Computed values

1. ordered In₀.₂₅Al₀.₇₅Te (space group #186), at 300 K: r2SCAN+rVV10 frequency ω at which the normalized cumulative κ_L reaches 50% 54 cm-1, frequency ω at which the normalized cumulative κ_L reaches 90% 85 cm-1
2. trigonal MgAl₂C₂(101̄1) with a tetragonal Hf₂Ge(101) overlayer: r2SCAN+rVV10 (remark: this method failed a lab check: work of separation) work of separation W_sep 2.04 J/m²
3. YLi₅S₄ (space group #71): r2SCAN shifted to the HSE06 gap long-wavelength index of refraction 2.07, ε_∞ 4.29, n(589 nm) 2.15, Δn (long-wavelength limit) 0.057, birefringence Δn at 589 nm 0.068, Abbe no. 18
4. ordered Ga₀.₅Al₀.₅N (space group #156): derived from HSE06 and from an estimate of the branch point (r2SCAN+rVV10) shifted branch-point energy relative to the conduction band minimum -1.572 eV
5. Li₃PSe₄ (space group #121): HSE06+BSE binding energy of the lowest zero-momentum exciton 0.629 eV
6. Fe₂ZrB₂ (space group #139): r2SCAN meta-GGA site-resolved magnetic moment (Zr) -0.05 μB, site-resolved magnetic moment (Fe) 2.08 μB, site-resolved magnetic moment (B) -0.06 μB
7. La₅NaS₈ (space group #82): r2SCAN meta-GGA theoretical bandgap 2.33 eV
8. In(101) on MgO(001) (rock salt structure): r2SCAN+rVV10 (remark: this method failed a lab check: a work of adhesion's change between two substrates) work of separation W_sep 0.48 J/m², work of adhesion (lesser of the work of separation and twice the metal surface energy) 0.48 J/m², equilibrium contact angle 95 deg